Calculated properties

Calculations on CuNbO₃ (space group C2/m) (+1.6% biaxial strain in the (001) plane) with r2SCAN meta-GGA yield a frequency of the lowest Γ-point optical mode (negative values denote imaginary frequencies) of 35.48 cm^-1. Calculations on AgK₂NbO₄ (space group I-4) with r2SCAN meta-GGA yield a formation energy of -2.02 eV atom⁻¹. Calculations on AlCo₂Si (space group Fm-3m) (+1.6% biaxial strain in the (110) plane, other dimensions held) with DFT (PBEsol) yield a frequency of the lowest Γ-point optical mode (negative values denote imaginary frequencies) of 215.0 cm^-1. Calculations on ordered Cs₀.₂₅Rb₀.₇₅I (space group Pm-3m) with r²SCAN + SOC yield a magnitude of the valence-band spin splitting of 0.00 meV, a coefficient α of the SOC-induced valence-band spin splitting of 0.00 eV Å, a SOC-induced conduction-band spin splitting of 0.00 meV and a CB spin-splitting coefficient α of 0.00 eV Å. With r²SCAN+U, we obtain for InO₉W₃ (space group P6mm) a perceptual lightness L* of 47, a CIELAB red-green coordinate a* of -8, a color parameter b* of -11 and a CIELAB chroma of 14. With r2SCAN meta-GGA, we obtain for InGaWO6 (space group P-31c) (at 300 K) a frequency at which the normalised accumulated lattice thermal conductivity for 100 nm crystallites reaches 50% of 75 cm^-1 and a frequency at which the normalised accumulated lattice thermal conductivity for 100 nm crystallites reaches 90% of 230 cm^-1. Calculations on C₂NTa₄ (space group R-3m) with r2SCAN meta-GGA yield a volume per atom of 12.2 Å^3/atom. Calculations on OsSiZr (space group Pnma) with r2SCAN meta-GGA yield an interband contribution to ε_2 at 0.5 eV of 39, an interband contribution to ε_2 at 0.75 eV of 35, an interband contribution to ε_2 at 1 eV of 29, an interband contribution to ε_2 at 1.25 eV of 22, an interband contribution to ε_2 at 1.5 eV of 19 and an interband contribution to ε_2 at 2 eV of 20. With r²SCAN+rVV10, we obtain for SrO (100)/ScN (100) a work of separation (WoS) of 0.573 J/m2, a shortest film–substrate distance of 2.14 Å and an interfacial dipole energy of -1.31 eV. With r2SCAN meta-GGA, we obtain for CoLiSnZr (space group F-43m) a C11 of 225 GPa, a C12 of 78.1 GPa and a C44 of 86.7 GPa. With r2SCAN meta-GGA, we obtain for neutral V_O in lanthanum oxyorthosilicate (space group P2₁/c) (site 4e at 0.41 0.74 0.05, O-rich) a formation energy before geometry optimization of 6.10 eV and a net magnetic moment change Δμ of 0.0 Bohr magnetons. With r²SCAN+rVV10 shifted to the HSE06 gap, we obtain for As₆Nd₂Sr₃U (space group C2/m) a refractive index approximately perpendicular to (001) at a wavelength of 589 nm of 3.25, a RI at 589 nm (vibration direction 3° from a) of 4.57 and a refractive index along the b axis at 589 nm of 4.74. Calculations on F₆HfZn (space group Fm-3m) with DFT (PBEsol) yield a bulk modulus K of 91 GPa. Calculations on KMn(HCO₂)₃ (space group C2/c) with r²SCAN+U yield an electron m* at 7° relative to [101] of 4.5 m₀, a b-axis electron effective mass of 14 m₀ and an effective mass m_n* for electrons 23° away from the c axis of 22 m₀. Calculations on Mn₃O₁₄P₄ (space group P2₁/c) with r²SCAN+U yield a shear modulus G of 46 GPa and a Young's modulus E of 110 GPa. Calculations on CuPt-ordered InAs₀.₅P₀.₅ with HSE06 + SOC yield a Seebeck coefficient S_a of the undoped material at 600 K of -432 μV/K, a Seebeck coefficient S_a of the undoped material at 900 K of -283 μV/K, an undoped thermopower at 600 K with ∇T along c of -561 μV/K and an undoped thermopower at 900 K with ∇T along c of -360 μV/K. Calculations on Ga₂Rh₃Ti (space group P4/mmm) with r2SCAN meta-GGA yield an electric field gradient V_zz at Ti of -0.01 ×10²¹ V/m², an electric field gradient V_zz at Ga of -2.09 ×10²¹ V/m², a Ga quadrupolar asymmetry parameter η_Q of 0.00, a Ga quadrupolar coupling constant C_Q (absolute value) of 8.64 MHz and a maximum gallium nuclear quadrupole resonance (NQR) frequency of 4.32 MHz. With r²SCAN+rVV10, we obtain for C₁₁H₁₇FN₈O₃ (space group P-1) a 2p-projected electron count per C site in the occupied bands of 2.3, a centroid of the occupied C 2p PDOS (E_VBM = 0) of -6.11 eV, a 1s-projected electron count per H site in the occupied bands of 0.6, a centroid of the occupied H 1s PDOS (E_VBM = 0) of -6.77 eV, a 2p-projected electron count per O site in the occupied bands of 4.7 and a centroid of the occupied O 2p PDOS (E_VBM = 0) of -3.48 eV. Calculations on Co₆FeMn (space group Amm2) with r2SCAN meta-GGA yield a shear modulus G of 107 GPa, a Young's modulus E of 270 GPa, a Poisson ratio (ν) of 0.26, a ρ_calc of 8.49 g cm⁻³, a bulk modulus B of 191 GPa and a universal anisotropy index A^U of 0.89. Calculations on As₂BiMg₃P (space group Pmmm) with r²SCAN+rVV10 yield a magnetic moment per atom of 0.00 μB per atom. With r2SCAN meta-GGA, we obtain for CuHfPdRh (space group Pmmm) a real relative permittivity (n² − k²) at 633 nm of 27 and an ε″(633 nm) of 33. Calculations on Ni₆Pd₅Pt (space group Pmm2) with DFT (PBEsol) yield a ρ_calc of 11.75 g cm⁻³, a mean nearest-neighbour distance of 2.546 Å, a cell parameter a of 2.657 Å, a length of lattice vector b of 4.288 Å, a lattice parameter c of 13.38 Å and a mean Pt-site bond distance (CN = 12) of 2.594 Å. With HSE06 hybrid DFT, we obtain for Br_Te in ScSiTe₃ (space group P-31m) (remark: further charges may be stable) an ε(+/−) − E_v of 1.10 eV and an E_c − ε(+/−) of 0.14 eV. Calculations on Zn5S4Te (space group P3m1) (-3% uniaxial strain along [1-100], other dimensions held) with r2SCAN meta-GGA yield a frequency of the lowest Γ-point optical mode (negative values denote imaginary frequencies) of 22.51 cm^-1. Calculations on Na₂O₆PdTl₂ (space group C2/m) with r2SCAN meta-GGA yield a volume per atom of 13.9 Å^3/atom. With r2SCAN meta-GGA, we obtain for CaCuZn2 (space group Cmcm) (remark: metallic, and in good metals electrons carry most of the heat) an electronic thermal conductivity from the Wiedemann–Franz law at 300 K of 47 W/m-K, a bulk/shear modulus ratio of 1.82, a v_l of 3.97 km s⁻¹, a shear wave velocity of 2.24 km s⁻¹, an average sound velocity of 2.49 km s⁻¹, a Debye temperature of 281 K and a minimum phonon thermal conductivity of 0.67 W/m-K. Calculations on tavorite LiFe(SO4)F (space group P-1) with r²SCAN+U yield a C44 of 40.4 GPa, a C55 of 25.5 GPa, a C66 of 22.6 GPa, a C14 of 12.0 GPa, a C15 of -0.4 GPa and a C16 of -12.0 GPa. Calculations on AlNi₄V (space group C2/m) with r2SCAN meta-GGA yield a shear modulus G of 80.8 GPa, a Young's modulus E of 215 GPa, a Poisson ratio (ν) of 0.33, a ρ_calc of 7.73 g cm⁻³, a bulk modulus B of 210 GPa and a universal anisotropy index A^U of 2.4. Calculations on B₂CrRu₅Sc₂ (space group P4/mbm) with r2SCAN meta-GGA yield a calculated E_gap of 0.00 eV. With r2SCAN meta-GGA, we obtain for CoSc₂Sn₂ (space group I4₁/amd) a 3d-projected electron count per Sc site in the occupied bands of 2.0, a band center ε_3d − E_F of occupied Sc states of -2.09 eV, a 3d-projected electron count per Co site in the occupied bands of 8.0, a band center ε_3d − E_F of occupied Co states of -2.04 eV, a 5s-projected electron count per Sn site in the occupied bands of 1.4 and a band center ε_5s − E_F of occupied Sn states of -8.29 eV. Calculations on a SrHBr (001)/KTbS₂ (10-14) heterostructure with r²SCAN+rVV10 with HSE06 band edges (remark: 4f levels left out) yield a valence band offset of SrHBr with respect to KTbS₂ of -0.81 eV and a conduction band offset of SrHBr with respect to KTbS₂ of 0.82 eV. With r2SCAN meta-GGA, we obtain for AuS₄Zr₂ (space group Fd-3m) a bulk modulus K of 92 GPa.